Compound; Symmetry; Functional; Result
AlGa2Zr; I-4m2; GGA-PBEsol; "volume of the conventional unit cell 135.8 Å³; number of formula units Z 2"
rock-salt SeSn; -; rev-vdW-DF2; "unit-cell volume 218.6 Å³; number of formula units Z 4"
GaInSb2; Pmm2; HSE12s+SOC; "unit cell volume 102.1 Å³; number of formula units Z 1; volume per atom 25.52 Å³"
HgPt2Sc; P4/mmm; r2SCAN-L; volume of the conventional unit cell (Z = 1) 70.93 Å³
Ga4Li4S4Se3Te; P1; r²SCAN; "unit cell volume 357.6 Å³; number of formula units Z 1; volume per atom 22.35 Å³"
In3AlP4; Cm; r²SCAN; "volume of the unit cell 388.5 Å³; number of formula units Z 2"
S3Sb2; P-3m1; DFT-LDA; "cell volume 118.6 Å³; number of formula units Z 1"
rutile GeO2; P42/mnm; DFT-LDA; "conventional cell volume 54.96 Å³; number of atoms in the cell 6"